PBEsol+DMFT run on tetragonal V₂Ir₃Al (P4/mmm) finished: max. long-lived d moment (PM state) = 0.310 Bohr magnetons, instantaneous d-shell moment (maximum over sites) = 1.864 Bohr magnetons, quasi-particle mass in units of the bare band mass = 1.260
PBEsol+DMFT run on orthorhombic La₂Cu₃MnGe₄ (C222) finished: max. long-lived d moment (PM state) = 3.422 Bohr magnetons, instantaneous d-shell moment (maximum over sites) = 3.593 Bohr magnetons